Calculated properties

SnAuSe4 (C2/m) was studied in r²SCAN+rVV10, where its field gradient Vzz (Sn) equals 4.52 ×10²¹ V/m² and its field gradient's asymmetry (Sn) equals 0.03.
K on Ba's site in BaPd(SO4)2 (C2/m) was studied in r²SCAN with HSE06 band edges (remark: further charges may be stable), where its zero phonon line (electron capture at charge 0) equals 1.96 eV, its relaxation energy (electron capture at charge 0) equals 0.62 eV, its mean phonon energy (electron capture at charge 0) equals 105 meV, its lower bound on the Huang Rhys factor (electron capture at charge 0) equals 6.0, its classical barrier to nonradiative capture (electron capture at charge 0) equals 0.71 eV and its emission peak if radiative (electron capture at charge 0) equals 1.34 eV.
NbAsTe (Immm) was studied in r2SCAN, where its states at Fermi level with spin-orbit coupling equals 0.48 per eV per atom.
Within r2SCAN, Sr5GeSi2 (I4/mcm) is found to have a sunlight absorbed by an opaque piece of 59 %, a daylight through a 10 nm film of 27 %, a width of hyperbolic range of 0.00 eV and a mean interband ε2 from 800 to 2500 nm of 7.0.
C16H20N2 (P21/c) was studied in r2SCAN, where its r2SCAN gap without the coupling equals 3.02 eV.
Ga3Cu4La2Si (P-4m2) was studied in r2SCAN (remark: metallic, and in good metals electrons carry most of the heat), where its bulk over shear modulus equals 2.21, its longitudinal sound speed equals 4.67 km/s, its transverse sound speed equals 2.48 km/s, its mean sound speed equals 2.77 km/s, its Debye temperature equals 315 K and its minimum lattice thermal conductivity equals 0.78 W/(m K).
Within r²SCAN+U, Ni2PdNpO8 (Cmmm) is found to have a nearest neighbours (Pd–O) of 1.94 Å, a nearest neighbours (Ni–O) of 1.96 Å and a nearest neighbours (Np–O) of 1.99 Å.
ZnTi2N (Cmcm) was studied in r2SCAN, where its colour CIELAB (L*) equals 78, its colour CIELAB (a*) equals -2, its colour CIELAB (b*) equals 3 and its colour CIELAB (C*) equals 3.